r2SCAN+rVV10 gives SrNF (space group C2/m) a total magnetization of 0.00 μB per formula unit.
DFT (r2SCAN) gives W10Ge10Si9 (space group P-4) a total magnetization of 0.00 μB per formula unit.
r2SCAN+rVV10 gives Ta3Re2S (space group P4/nmm) a total magnetization of 0.00 μB per formula unit.
DFT-LDA gives HfPtVS6 (space group P312) (remark: another spin order may be lower) a total magnetization of 1.00 μB per formula unit.
r2SCAN+U predicts that CrOF3 (space group P4_1) has a total magnetization of 1.0 μB per formula unit.
r2SCAN+SOC predicts that Zr2Co (space group I4/mmm) (remark: another spin order may be lower) has a total magnetization of 1.46 μB per formula unit.
DFT (r2SCAN) gives Cu2ZnV3O8 (space group C2/m) (remark: another spin order may be lower) a total magnetization of 1.15 μB per formula unit.
DFT (r2SCAN) gives AgScW2O8 (space group C2/c) a total magnetization of 0.00 μB per formula unit.